Calculated properties

Mg4Mn5Te3O18 in C2/c; r2SCAN+U; VB1–VB2 splitting in the spin channel of the VBM: 0.00 eV
tetragonal V₄ZnAl in P4/mmm, tetragonal; r2SCAN + SOC; magnetocrystalline anisotropy constant: -0.18 MJ/m³; anisotropy energy E_ani: -0.047 meV per magnetic atom